First-principles data

Sr4Ti3O10 (I4/mmm), Sb on O's site | the study of a defect (r²SCAN, along one configuration coordinate) | FWHM of the defect emission band at 300 K: 0.54 eV | HR factor of the defect: 12.2